First-principles data

Task: estimate the r²SCAN+rVV10 result for Li2UI6 in P-31c, trigonal.
Answer: monolayer electron affinity 5.15 eV, M_tot (monolayer) 2 μB per formula unit, layer thickness d (between outermost atomic centres) 3.48 angstrom, basal spacing of the crystal 6.91 angstrom and closest atomic contact between neighboring layers 4.22 angstrom

Task: estimate the r2SCAN result for Pd6CuGa2 in P4_2/mnm, tetragonal.
Answer: V_zz(Cu) 1.25 ×10²¹ V/m², copper electric field gradient (EFG) asymmetry parameter 0.47, magnitude of the Cu quadrupole coupling constant 6.66 MHz, highest Cu NQR frequency 3.45 MHz, V_zz(Ga) -1.65 ×10²¹ V/m² and gallium electric field gradient (EFG) asymmetry parameter 0.27